Calculated properties

Within r2SCAN+rVV10+SOC, NiPtCu8 in P4/m (remark: doubtful) is found to have an average DOS within approximately ±0.2 eV of the Fermi level of 0.435 states/eV per atom.

PuBr2Cl6 in C2/c, no. 15 was studied in r2SCAN+rVV10, where its mean energy of the filled chlorine 3p states measured from the valence band edge equals -2.50 eV.

Within r2SCAN meta-GGA, Ga6AsP5 in C222, no. 21 (+1.6% uniaxial strain along [010]) is found to have a unit-cell parameter a of 5.459 angstrom, a cell parameter along the b axis of 16.71 angstrom, a lattice parameter c of 5.460 angstrom, a crystal density of 4.322 g/cm³, a nearest-neighbor distance averaged over all atoms of 2.373 angstrom and a shortest Ga–X distance (X in the first shell) of 2.366 angstrom.

ThI2Cl2 in C2/m was studied in r2SCAN+rVV10, where its mean energy of the filled chlorine 3p states measured from the valence band edge equals -2.94 eV.

Within r2SCAN meta-GGA, Co12Rh13H7 in R-3m, no. 166 is found to have a modulus of rigidity of 98 GPa and an elastic modulus of 257 GPa.

Within r2SCAN meta-GGA, Nb3Mn2Ru in P4/mmm, no. 123 is found to have an ε″ (interband, 0.5 eV) of 53, an ε″ (interband, 0.75 eV) of 32, an ε″ (interband, 1 eV) of 27, an ε″ (interband, 1.25 eV) of 27, an ε″ (interband, 1.5 eV) of 30 and an ε″ (interband, 2 eV) of 42.

The (010) surface of ZrAu3 in Pmmn (ending in ZrAu over 2 Au) was studied in r2SCAN meta-GGA, where its work function φ equals 3.64 eV.

In4GaAsBi4 in R3m was studied in PET-OMat-S (machine-learned potential) (remark: without LO-TO splitting), where its highest phonon wavenumber at q = 0 (without LO–TO splitting) equals 185 1/cm.

Within r2SCAN+rVV10, La4AsSeS2 in P2/m is found to have an avg. Bader charge (La) of 1.59 e, an avg. Bader charge (As) of -1.79 e, an avg. Bader charge (Se) of -1.46 e and an avg. Bader charge (S) of -1.56 e.

Pt4CoAl5 in P4/mmm, no. 123 was studied in DFT (PBEsol), where its crystal density equals 11.78 g/cm³, its nearest-neighbor distance averaged over all atoms equals 2.599 angstrom, its unit-cell parameter a equals 2.945 angstrom, its lattice parameter c equals 15.83 angstrom and its d_avg (Pt site to first-shell neighbours) equals 2.749 angstrom.

Within r2SCAN + SOC, Cs2B12H12 in Fm-3 is found to have a valence-band spin-splitting energy of 0.00 meV, a valence-band spin-splitting coefficient α of 0.00 eV Å, a CB spin splitting of 0.00 meV and a spin-splitting strength α in the conduction band of 0.00 eV Å.

The (001) surface plane of Sr2MgGe2O7 melilite was studied in r2SCAN+rVV10, where its surface energy σ equals 1.20 J m⁻².